Simulation summary

CaCl2 (Pbcn) was studied in r2SCAN+rVV10, where its density equals 2.26 g/cm³, its energy above competing phases equals 8 meV/atom and its cohesive energy equals 4.41 eV/atom. Experimentally, CaCl2 (Pnnm) has a density of 2.1 g/cm³ (298 K) and a cohesive energy of 4.23 eV per atom.
Within rev-vdW-DF2, AcBi2NaTe (P4/nmm) is found to have an energy of formation of -0.9 eV/atom.
Within GGA-PBEsol, BeLiPS4 (I-4) is found to have a lowest optical phonon at the zone centre (negative if imaginary) of 109.6 cm⁻¹, a mean electronic relative permittivity of 5.241, a mean lattice thermal conductivity at 300 K of 6.661 W/(m K), a lattice thermal conductivity across the c axis at 300 K of 6.426 W/(m K), a lattice thermal conductivity along the c axis at 300 K of 7.131 W/(m K) and a mean lattice thermal conductivity at 300 K with a single isotope of each element of 6.710 W/(m K).
HgRb6S4 (P6_3mc) was studied in r2SCAN+rVV10, where its largest coupling of a longitudinal thickness vibration equals 7.7 %, its largest longitudinal piezoelectric strain coefficient equals 29.1 pC/N, its largest longitudinal piezoelectric stress coefficient equals 0.39 C/m², its largest transverse coefficient e31,f of a clamped film equals 0.40 C/m², its largest longitudinal piezoelectric voltage coefficient equals 350.1 mV m/N and its largest harvesting figure e31,f²/ε equals 2.2 GPa.
Within r2SCAN+U, FeLiNaO3 (C2/c) is found to have a net moment of 0.0 μB/atom.
rorisite (CaClF) (-3% (001) biaxial strain) was studied in GGA-PBEsol, where its strain normal to the (001) plane equals 4.929 %.
LaPtAs (I41md) was studied in r2SCAN+rVV10, where its density equals 10.08 g/cm³, its energy above competing phases equals 28 meV/atom, its cohesive energy equals 5.91 eV/atom and its states at Fermi level equals 0.42 per eV per atom.
AlAsBN (P3m1) was studied in SevenNet-0 (machine-learned potential), where its lowest optical phonon at the zone centre (negative if imaginary) equals 160.8 cm⁻¹.